Computed values

[BEEF-vdW] Ta-Fe-Rh compound TaFeRh2 in P4/mmm (remark: doubtful): conventional cell volume = 58.11 Å³, number of atoms in the cell = 4
[SOGGA] CuInTe2 in I-42d: conventional cell volume (Z = 4) = 467.5 Å³
[SevenNet-l3i5 (machine-learned potential)] Ga1 O4 P1 in I-4: conventional cell volume (Z = 2) = 187.4 Å³
[PBEsol] lanthanum sulfide LaS2 in C2/m: conventional cell volume (12 atoms) = 298.2 Å³
[r²SCAN] 211 MAX phase Ta2AlC: conventional cell volume (8 atoms) = 114.1 Å³
[PBE+D3(BJ)] Se in P3121: conventional cell volume = 73.29 Å³, number of atoms in the cell = 3, volume per atom = 24.43 Å³
[PET-OMat-S (machine-learned potential)] BaIn2P2 in R-3m: conventional cell volume (hexagonal axes) = 431.2 Å³, number of atoms in the cell = 15, volume per atom = 28.75 Å³
[r²SCAN] Ti3Cr2Ge3 in P63/mcm: conventional cell volume (16 atoms) = 241.6 Å³, volume per atom = 15.10 Å³
[HSE06] Mg-Y-Co compound Mg2YCo2 in I4/mmm: conventional cell volume (10 atoms) = 202.5 Å³
[r²SCAN] strontium palladium hydride SrPd3H in P4mm: conventional cell volume = 76.10 Å³, number of formula units Z = 1, volume per atom = 15.22 Å³
[r²SCAN] titanium indium boride Ti5In2B8 in P-6m2: conventional cell volume = 164.4 Å³, number of atoms in the cell = 15
[PET-MAD-S 1.6 (machine-learned potential)] sodium strontium arsenide NaSrAs in F-43m: conventional cell volume = 372.8 Å³, number of atoms in the cell = 12
[r²SCAN] As1 Li1 Mg1 O4 in Cmcm: conventional cell volume = 294.3 Å³, number of atoms in the cell = 28
[r2SCAN+U] Sr3Mn2O8 in R-3m: conventional cell volume (hexagonal axes, Z = 3) = 534.7 Å³, volume per atom = 13.71 Å³
[HSE06+D3] F2 Xe1 in I4/mmm: conventional cell volume = 138.0 Å³, number of atoms in the cell = 6
[MACE-MPA-0 (machine-learned potential)] rubidium magnesium gold sulfide RbMgAuS2 in Cmme: conventional cell volume (Z = 4) = 553.5 Å³, volume per atom = 27.68 Å³